DFT results

tetragonal InPd9Zr2 (space group #123) by r²SCAN => density of electronic states at εF 0.21 per eV per atom
thortveitite-type In2Si2O7, substitutional nitrogen impurity at the oxygen site (N_O), site 8j at 0.23 0.16 0.22, in the growth that favours it most by r2SCAN with HSE06 band edges (remark: further charges may be stable) => E_f(q = +1, EF = E_VBM) 1.40 eV, E_f(q = 0, EF = E_VBM) 2.60 eV, E_f(q = -1, EF = E_VBM) 5.51 eV
trigonal SnInCaH (space group #156) by HISS => calculated Eg^dir 1.772 eV, directionally averaged hole effective mass (harmonic mean) 0.119 m0, shear modulus (VRH average) 24.35 GPa, aggregate Young's modulus Y (VRH) 61.02 GPa, stiffness matrix element C11 98.32 GPa, stiffness matrix element C12 41.79 GPa
Sc4O3N (space group I4/mmm), no spin by r²SCAN => volumetric mass density 4.52 g/cc, D(EF) 0.322 per eV per atom
hafnon (HfSiO4), substitutional aluminum impurity at the hafnium site (Al_Hf) by HSE06 => (+1/−1) CTL above the VBM 0.98 eV, (+1/−1) CTL below the CBM 6.26 eV
orthorhombic AlRh2 (space group #63) by r²SCAN (remark: metallic, and in good metals electrons carry most of the heat) => bulk-to-shear modulus ratio 2.69, vl 5.95 km/s, transverse speed of sound 2.97 km/s, mean acoustic wave velocity 3.33 km/s, Debye temperature θD 416 K, theoretical minimum κL 1.2 W/m·K
monoclinic Cu2K3CsAs2 (space group #6) by r2SCAN+rVV10 => minimum Cu–As interatomic distance 2.32 Å, minimum K–As interatomic distance 3.36 Å, minimum K–Cu interatomic distance 3.42 Å, minimum Cs–K interatomic distance 3.49 Å
Cd2Zn3S2Se3 (space group R3m), -1% biaxial strain in the (11-20) plane by HSE06 => calculated band-gap energy 1.76 eV
tetragonal RuFe3Ti4 (space group #123) by r²SCAN => K0 211 GPa
monoclinic SnMoBa2As4 (space group #4) by r²SCAN => average volume per atom 28.9 Å3/atom
K3PtH5 (space group P4/mbm), neutral Pt vacancy, Pt-rich by r²SCAN => unrelaxed formation energy E_f 6.67 eV, net magnetic moment change Δμ 0.0 μ_B